Calculated properties

As1 Br1 Te1 (P3m1) by r2SCAN+rVV10 -> energy spacing of the two uppermost valence bands 1.00 eV
Br2 Dy1 Er1 O2 (P4mm) by r2SCAN+rVV10 -> energy spacing of the two uppermost valence bands 0.04 eV
Ca2Zr7O16 (R-3) by DFT-r2SCAN -> energy spacing of the two uppermost valence bands 0.18 eV
Sr3Lu2O6 (I4/mmm) by DFT-r2SCAN -> energy spacing of the two uppermost valence bands 0.00 eV
platinum(IV) fluoride (P2/c) by r2SCAN+rVV10 -> energy spacing of the two uppermost valence bands 0.00 eV
AsI3F6 (P-1) by r2SCAN+rVV10 -> energy spacing of the two uppermost valence bands 0.08 eV
B2 Bi1 Lu1 O6 (R-3) by DFT-r2SCAN -> energy spacing of the two uppermost valence bands 0.68 eV
Hf1 O7 Si2 Sr1 (P2₁/c) by DFT-r2SCAN -> energy spacing of the two uppermost valence bands 0.01 eV
cadmium(II) telluride (Pnma) by r2SCAN+rVV10 -> energy spacing of the two uppermost valence bands 0.12 eV
Cl3 Hg1 Sc1 (R-3) by r2SCAN+rVV10 -> energy spacing of the two uppermost valence bands 2.04 eV
Mo1 Se1 Te3 W1 (P-6m2) by r2SCAN+rVV10 -> energy spacing of the two uppermost valence bands 0.08 eV
Ag1 Cl2 K5 O2 (Cmmm) by r2SCAN+rVV10 -> energy spacing of the two uppermost valence bands 0.00 eV
C12H9FN2O (Cc) by r2SCAN+rVV10 -> energy spacing of the two uppermost valence bands 0.00 eV
Ag1 Ba1 Sc1 Se3 (Cmcm) by r2SCAN+rVV10 -> energy spacing of the two uppermost valence bands 0.04 eV
Hg1 O6 Sn1 Te1 (P-31c) by DFT-r2SCAN -> energy spacing of the two uppermost valence bands 0.00 eV
Cl3 Nd3 O6 U1 (P6₃/m) by DFT-r2SCAN -> energy spacing of the two uppermost valence bands 0.30 eV
K1 Na1 O4 Os1 (I-4) by DFT-r2SCAN -> energy spacing of the two uppermost valence bands 1.91 eV
C₂₀H₂₀O₆ (P-1) by r2SCAN+rVV10 -> energy spacing of the two uppermost valence bands 0.00 eV
K2ErBiTe4 (P2/m) by r2SCAN+rVV10 -> energy spacing of the two uppermost valence bands 0.00 eV
Ag2 Ca1 S4 Sn1 (I222) by DFT-r2SCAN -> energy spacing of the two uppermost valence bands 1.76 eV
S3 Se1 Zn4 (P-43m) by DFT-r2SCAN -> energy spacing of the two uppermost valence bands 0.00 eV
Ba1 Nb1 O6 Sr1 Y1 (P222) by DFT-r2SCAN -> energy spacing of the two uppermost valence bands 0.00 eV
InVO4 (I41/amd) by DFT-r2SCAN -> energy spacing of the two uppermost valence bands 0.19 eV
B1 Cl1 Ho4 O7 (P2₁/c) by DFT-r2SCAN -> energy spacing of the two uppermost valence bands 0.00 eV
Ag1 I4 Na1 Tl2 (P2/m) by r2SCAN+rVV10 -> energy spacing of the two uppermost valence bands 0.32 eV
Al1 Ba2 F7 (C2/c) by DFT-r2SCAN -> energy spacing of the two uppermost valence bands 0.00 eV
Cl3 K2 N3 O5 Ru1 (P2₁/m) by DFT-r2SCAN -> energy spacing of the two uppermost valence bands 0.00 eV
lanthanum gallium oxide (P4/mbm) by DFT-r2SCAN -> energy spacing of the two uppermost valence bands 0.13 eV
Li5AgCl6 (C2/m) by DFT-r2SCAN -> energy spacing of the two uppermost valence bands 0.16 eV
H1 P1 S3 Tl1 (C2/m) by DFT-r2SCAN -> energy spacing of the two uppermost valence bands 0.00 eV
Br3 Cl1 Rb4 (Pm-3m) by r2SCAN+rVV10 -> energy spacing of the two uppermost valence bands 0.00 eV
F1 I1 K1 (I4/mmm) by r2SCAN+rVV10 -> energy spacing of the two uppermost valence bands 1.33 eV